Simulation summary

Calculations on Sc2SnSe3S (Cm) with HSE06 yield a ΔEf of -1.52 eV per atom. With r²SCAN+rVV10, we obtain for an orthorhombic LaGaO3(001)/cubic GaSb(110) junction an interfacial work of separation of 0.77 J/m^2, a shortest nearest-neighbor distance across the interface of 1.93 angstrom and an interface dipole Δ of -0.40 eV. Calculations on Pt_Co in Zr5CoPb3 (P63/mcm) (1 of 4 replaced) with r2SCAN (remark: doubtful: a missing or small moment may come from starting with too little spin, or none) yield a substitution energy E_sub of -1.52 eV. Calculations on Ti2Pd9In (P4/mmm) with r2SCAN yield a modulus of the indium nuclear quadrupole coupling e²Qq/h of 37.9 MHz and a highest pure quadrupole resonance frequency of indium of 6.31 MHz. With r2SCAN, we obtain for MnRhPt6 (P4/mmm) a number of 3d electrons per manganese atom in filled states of 5.4, a mean energy of the filled manganese 3d states measured from the Fermi level of -3.03 eV, a number of 4d electrons per rhodium atom in filled states of 8.2, a mean energy of the filled rhodium 4d states measured from the Fermi level of -2.71 eV, a number of 5d electrons per platinum atom in filled states of 9.0 and a mean energy of the filled platinum 5d states measured from the Fermi level of -3.55 eV. With strained cells' levels (r²SCAN, without spin-orbit coupling), we obtain for Na2MgSiO4 (Pc) a deformation potential E_def of the valence band of 2.6 eV. Calculations on Ba2Zn3In5 (Ibam) with r2SCAN yield a Vzz(Ba) of 3.83 ×10²¹ V/m², a (Vxx − Vyy)/Vzz at the Ba site of 0.05, a modulus of the barium nuclear quadrupole coupling e²Qq/h of 21.9 MHz and a highest pure quadrupole resonance frequency of barium of 10.9 MHz. Calculations on LaScNiP2 (P63mc) with r2SCAN yield a plasma frequency of 0.26 eV, an rms electron group velocity at EF of 1.70 ×10⁵ m/s, a min. plasma freq. of 0.23 eV and a largest intraband plasma frequency of 0.27 eV. With r2SCAN, we obtain for La2Fe12P7 (Pm) a ΔEf of -0.50 eV per atom. Calculations on Ba2MgB6O12 (R-3) with r2SCAN yield a main Raman peak position of 145 cm⁻¹, a percent area of the most intense Raman band of 16, an absolute Raman scattering efficiency of the strongest line of 18 ×10⁻⁹ per cm per sr, a total Raman scattering efficiency S of 110 ×10⁻⁹ per cm per sr and an average electronic permittivity εel of 2.83. With r2SCAN, we obtain for a randomly mixed alloy of Ba0.625Sr0.375Cu2O2 (I41/amd) an alloy mixing energy E_mix of 2.0 meV/atom, an interaction parameter Ω of 0.042 eV per shared site, a density of 5.86 g/cc and a relative excess volume V^E/V_Vegard of 0.0 %. With PBEsol, we obtain for Pb3S2Se (I4/mmm) an elastic stiffness c33 of 144.3 GPa, an elastic stiffness c44 of 18.48 GPa, a VRH Poisson's ratio of 0.268, a speed of sound (longitudinal, polycrystalline) of 3.546 km/s, an aggregate shear-wave velocity VS of 1.998 km/s and an elastic-constant Debye temperature TD of 221.5 K. With r²SCAN+rVV10 with HSE06 band edges, we obtain for Va_Ti in BaSrTiS4 (P21/m) (at the defect's most favorable μ limit) (remark: further charges may be stable) a defect formation energy of the -4 charge state for EF at the valence band edge of 10.20 eV. With r2SCAN, we obtain for calcium tetraboride (P4/mbm) a modulus of rigidity (G) of 121 GPa and an elastic modulus (E) of 286 GPa. With r²SCAN+rVV10 with HSE06 band edges, we obtain for Cr_Sn in AgCuZnSnTe4 (I-4) (at the defect's most favorable μ limit) a defect formation energy of the 0 charge state for EF at the valence band edge of 1.22 eV, a defect formation energy of the -1 charge state for EF at the valence band edge of 1.64 eV and a defect formation energy of the -2 charge state for EF at the valence band edge of 2.52 eV. Experiment gives WO3 (P21/c) a smallest direct gap of 3.5 eV (direct optical gap, photoelectrochemical). With r2SCAN, we obtain for tungsten trioxide (P-421m) a calculated direct gap Eg,dir of 1.544 eV. Calculations on Ag3IBr2 (Imm2) with r²SCAN+rVV10 yield a hull distance of 59 meV/atom, a cohesion energy of 2.64 eV per atom, a density of 5.42 g/cc and an energy of formation including the spin-orbit interaction of -0.312 eV per atom. With HSE06, we obtain for a (1 1 0)-oriented surface of Ba8ZrTi7O24 (I4mm) (terminated by half a layer of O, with Ba4ZrTi3O4 beneath, from the bulk band edges) a surface electron affinity of 3.63 eV. With r2SCAN, we obtain for Zr8C4O (P-4m2) a modulus of rigidity (G) of 106 GPa, an elastic modulus (E) of 263 GPa, a ν of 0.24, a density of 6.40 g/cc, a hydrostatic bulk modulus of 166 GPa and an elastic anisotropy index Aᵁ of 0.13. Calculations on a (1 1 0)-oriented surface of Ba2NiRhO6 (Fm-3m) (terminated by 2 O, with Ba2NiRhO2 beneath) with r²SCAN+U yield a m_loc of the uppermost Rh sites of 1.06 Bohr magnetons and a m_loc of the uppermost Ni sites of 1.58 Bohr magnetons. Calculations on Va_O in calcium pyrovanadate (C2/m) (2c site at fractional coordinates (0, 0, 0.5), growth optimized for forming this defect) with r²SCAN with HSE06 band edges (remark: further charges may be stable) yield a defect formation energy of the +2 charge state for EF at the valence band edge of -5.59 eV, a defect formation energy of the +1 charge state for EF at the valence band edge of -2.18 eV and a defect formation energy of the 0 charge state for EF at the valence band edge of 2.13 eV. With r2SCAN, we obtain for BaCo2Ga5 (Immm) a single-crystal elastic constant C11 of 147 GPa, a single-crystal elastic constant C12 of 41.5 GPa, a single-crystal elastic constant C13 of 10.6 GPa, a single-crystal elastic constant C22 of 147 GPa, a single-crystal elastic constant C23 of 40.2 GPa and a single-crystal elastic constant C33 of 87.4 GPa. Calculations on Rb2Li2US4 (C2/m) with r²SCAN+rVV10 yield an average Rb Bader charge of 0.81 e, an average Li Bader charge of 0.87 e, an average U Bader charge of 2.11 e and an average S Bader charge of -1.37 e. With HSE06, we obtain for the (Ti_In + Va_In) complex in bixbyite indium oxide a total magnetic moment in charge state -2 of 0 Bohr magnetons. Calculations on KSrAsO4 (P212121) with r2SCAN yield a number of 2p electrons per oxygen atom in filled states of 5.1 and an occupied O 2p band center relative to the valence band maximum of -1.64 eV. Calculations on Ti2Pd2Zn (P4/mbm) with r2SCAN yield a ratio of absorption cross-section to particle volume for a small sphere suspended in water at wavelengths of 400 to 700 nm of 17 μm²/μm³ and a ratio of absorption cross-section to particle volume for a small sphere suspended in water at wavelengths of 700 to 1350 nm of 4.0 μm²/μm³. Calculations on Ir4CuPd5 (P2/m) with PET-MAD-S 1.6 (machine-learned potential) yield a K0 of 210 GPa. Calculations on Sr4Sn4O11 (P1) with HSE06+SOC yield a Seebeck coefficient S of the undoped material at 900 K of -7 μV/K. Calculations on In3Ga2N5 (I-4m2) with PBEsol yield a modulus of rigidity (Hill average) of 67.72 GPa, an E_VRH of 177.0 GPa, an elastic stiffness c11 of 265.5 GPa, an elastic stiffness c12 of 62.99 GPa, an elastic stiffness c13 of 127.0 GPa and an elastic stiffness c33 of 208.6 GPa. With r²SCAN+SOC, we obtain for electrons in TlSe-type InGaSe2 (I4/mcm) (remark: The undoped crystal's own electrons and holes change the coefficient by 10 μV/K or more up to 10¹⁹ per cm³ at 300 K, up to 10²⁰ at 600 K and up to 10²⁰ at 900 K, and the second set's often at heavier doping and lower temperature too. Those values, of which some even have their sign reversed, hang on the overlap, and on giving electrons and holes the same relaxation time. r2SCAN can close a real gap. HSE06 gives these bands a gap of 0.10 eV) a Seebeck coefficient S at T = 600 K and doping concentration 1e+18 cm⁻³ of 16 μV/K, a Seebeck coefficient S at T = 600 K and doping concentration 1e+19 cm⁻³ of 4 μV/K and a Seebeck coefficient S at T = 600 K and doping concentration 1e+20 cm⁻³ of -77 μV/K. Calculations on aurivilliusite (Hg2OI) with r²SCAN and r²SCAN+rVV10 yield a static εr of 16.1. With r²SCAN+rVV10, we obtain for AcSI (R-3m) (T = 300 K) a median group velocity of heat-carrying phonons along the direction of highest thermal conductivity of 1.2 km/s and a median lifetime of phonons carrying heat along the best-conducting direction of 21 ps.